{"compound": "Hf3Ru4P4", "space_group": "Immm", "method": "r²SCAN", "interband ε2 (0.5 eV)": 50, "interband ε2 (0.75 eV)": 27, "interband ε2 (1 eV)": 23, "interband ε2 (1.25 eV)": 24, "interband ε2 (1.5 eV)": 24, "interband ε2 (2 eV)": 20}
{"compound": "I6 Na2 Ti1", "space_group": "P2_1/c", "method": "r2SCAN+rVV10", "energy above hull [meV/atom]": 27, "cohesive energy [eV/atom]": 2.86, "density [g/cm³]": 4.58, "formation energy with spin-orbit coupling [eV/atom]": -1.083}
{"compound": "Cu1 Mo2 Nb1 Se6", "space_group": "P2/m", "method": "HSE06", "calculated band gap [eV]": 0.82}
{"compound": "scheelite hafnium germanate", "method": "PBE0", "static permittivity": 15.5}
{"compound": "Mo1 Se3 Te1 W1", "space_group": "P-6m2", "method": "r2SCAN and r2SCAN+rVV10", "electronic permittivity": 13.3, "ionic permittivity": 0.46, "refractive index": 3.65, "birefringence": 1.424, "reflectance below the gap": 0.325, "electronic polarisability [Å³ per formula unit]": 25.1}
{"compound": "ordered Mg0.5Zn0.5S", "space_group": "Pmc2_1", "method": "r²SCAN", "nearest neighbours (Zn–S) [Å]": 2.34, "nearest neighbours (Mg–S) [Å]": 2.43}
{"compound": "Si4 Ti5", "space_group": "P4_12_12", "system": "dilute-limit Ge incorporation", "method": "r²SCAN", "heat of solution of Ge [eV]": -0.78, "heat of solution of Ge at saturation [eV]": -0.01, "change of volume by one atom of Ge [Å³]": 1.9}
{"compound": "Ac2 As1 H2 I1", "space_group": "P-3m1", "method": "r2SCAN + SOC", "valence spin splitting [meV]": 0.00, "valence spin splitting coefficient α [eV Å]": 0.00, "conduction spin splitting [meV]": 0.00, "conduction spin splitting coefficient α [eV Å]": 0.00}
{"compound": "Al8 Mn4 Y1", "space_group": "I4/mmm", "method": "r²SCAN", "shear modulus [GPa]": 83, "Young's modulus [GPa]": 193}
{"compound": "Bi1 O6 Sc1 U1", "space_group": "P-31c", "system": "inner-shell 4f7/2 electrons of U atoms", "method": "HSE06", "binding energy from the valence band top [eV]": 377.06}
{"compound": "Ge1 O8 Zr3", "space_group": "P-4m2", "method": "LDA", "remark": "doubtful: it includes the strain energy of another functional's geometry", "energy of formation [eV per atom]": -3.26}
{"compound": "Cr1 O4 Rh1", "space_group": "I4_1md", "method": "r2SCAN+U", "magnetisation [T]": 0.19, "spin polarisation at Fermi level [%]": 99}
{"compound": "Cu1 Ru5 Sc6", "space_group": "Immm", "method": "r²SCAN", "unscreened plasma energy of free electrons [eV]": 5.36, "least unscreened plasma energy over polarisations [eV]": 5.29, "lowest plasmon [eV]": 11.58, "sunlight absorbed by an opaque piece [%]": 42, "daylight through a 10 nm film [%]": 34, "width of hyperbolic range [eV]": 0.00}
{"compound": "As1 Ni1 P1", "space_group": "Pmn2_1", "method": "r²SCAN", "quadrupole coupling size (As) [MHz]": 42.0, "highest NQR line (As) [MHz]": 21.0, "field gradient Vzz (P) [×10²¹ V/m²]": 3.50, "field gradient's asymmetry (P)": 0.04}
{"compound": "tetragonal thallium indium diselenide", "method": "DD-r2SCANH with spin-orbit coupling", "calculated band gap [eV]": 1.21, "experiment": "band gap = 1.2 eV (indirect)"}
{"compound": "Co2 Cu1 Ir1 Sc4", "space_group": "R-3m", "method": "r²SCAN", "states at Fermi level with spin-orbit coupling [per eV per atom]": 0.58, "cohesive energy with spin-orbit coupling [eV/atom]": 4.95}